Simulation summary

r2SCAN+rVV10 run on a-HfSiON (32.3 at.% Hf, 2.8 at.% Si, 54.5 at.% O and 10.4 at.% N) (remark: a learned potential made the glass) finished: mean Born charge (Hf) = 4.94 e, mean Born charge (N) = -3.09 e, mean Born charge (O) = -2.52 e, mean Born charge (Si) = 3.58 e
r2SCAN+rVV10 run on amorphous Ta71Al17Y12 oxide (remark: a learned potential made the glass) finished: mean Born charge (Al) = 3.16 e, mean Born charge (O) = -2.34 e, mean Born charge (Ta) = 5.85 e, mean Born charge (Y) = 4.07 e
r2SCAN+rVV10 run on amorphous Zr47Si29Y24 oxide (remark: a learned potential made the glass) finished: mean Born charge (O) = -2.25 e, mean Born charge (Si) = 3.48 e, mean Born charge (Y) = 3.85 e, mean Born charge (Zr) = 4.87 e
r2SCAN+rVV10 run on amorphous La45Te55 oxide (remark: a learned potential made the glass) finished: mean Born charge (La) = 4.24 e, mean Born charge (O) = -2.17 e, mean Born charge (Te) = 3.53 e
r2SCAN+rVV10 run on a-HfSiON (23.8 at.% Hf, 14.6 at.% Si, 30.8 at.% O and 30.8 at.% N) (remark: a learned potential made the glass) finished: mean Born charge (Hf) = 4.65 e, mean Born charge (N) = -2.83 e, mean Born charge (O) = -2.39 e, mean Born charge (Si) = 3.42 e
r2SCAN+rVV10 run on amorphous titanium lead oxide (Ti0.73Pb0.27O1.73) (remark: a learned potential made the glass) finished: mean Born charge (O) = -2.66 e, mean Born charge (Pb) = 3.39 e, mean Born charge (Ti) = 5.05 e
r2SCAN+rVV10 run on a-In-Ga-Al-O (cation ratio In:Ga:Al = 69:21:10) (remark: a learned potential made the glass) finished: mean Born charge (Al) = 2.76 e, mean Born charge (Ga) = 2.92 e, mean Born charge (In) = 3.24 e, mean Born charge (O) = -2.08 e
r2SCAN+rVV10 run on amorphous Al50Nb35Ti15 oxide (remark: a learned potential made the glass) finished: mean Born charge (Al) = 3.18 e, mean Born charge (Nb) = 5.60 e, mean Born charge (O) = -2.20 e, mean Born charge (Ti) = 4.55 e
r2SCAN+rVV10 run on amorphous Ge34Ga20Te30Se16 (remark: a learned potential made the glass) finished: mean Born charge (Ga) = 2.35 e, mean Born charge (Ge) = 1.23 e, mean Born charge (Se) = -2.28 e, mean Born charge (Te) = -1.74 e
r2SCAN+rVV10 run on a-Se-Ge-S (9 at.% Ge and 8 at.% S, balance Se) (remark: a learned potential made the glass) finished: mean Born charge (Ge) = 2.34 e, mean Born charge (S) = -0.78 e, mean Born charge (Se) = -0.18 e
r2SCAN+rVV10 run on amorphous hafnium tungsten germanium titanium oxide (Hf0.53W0.28Ge0.12Ti0.07O2.28) (remark: a learned potential made the glass; the cells have voids) finished: mean Born charge (Ge) = 3.76 e, mean Born charge (Hf) = 5.06 e, mean Born charge (O) = -2.20 e, mean Born charge (Ti) = 4.51 e, mean Born charge (W) = 5.62 e